Task: estimate the DFT (r2SCAN) result for BaClO<sub>3</sub>V [#62].
Answer: electric field gradient V<sub>zz</sub> at Ba -2.74 ×10²¹ V/m², electric field gradient asymmetry η at the barium nucleus 0.59, absolute value of the nuclear quadrupole coupling constant of barium 15.6 MHz, highest zero-field quadrupole resonance frequency of the Ba nuclei 8.25 MHz, electric field gradient V<sub>zz</sub> at V -1.78 ×10²¹ V/m² and electric field gradient asymmetry η at the vanadium nucleus 0.96

Q: What does DFT (r2SCAN) give for In<sub>2</sub>Mg<sub>2</sub>Sr [#129]?
A: The electric field gradient V<sub>zz</sub> at Sr is 2.33 ×10²¹ V/m², the electric field gradient asymmetry η at the strontium nucleus is 0.00, the absolute value of the nuclear quadrupole coupling constant of strontium is 17.2 MHz and the highest zero-field quadrupole resonance frequency of the Sr nuclei is 2.86 MHz.